DFT results

| Compound | Symmetry | System | Functional | Density of states within about 0.4 eV of the Fermi energy [states/eV per atom] |
|---|---|---|---|---|
| Si2CGe | Pmc21 | - | DFT (r2SCAN) | 0.078 |
| Co2Zn2SnGe (cobalt zinc tin germanide) | Cm | periodic 2/2 multilayer | vdW-DF | 0.603 |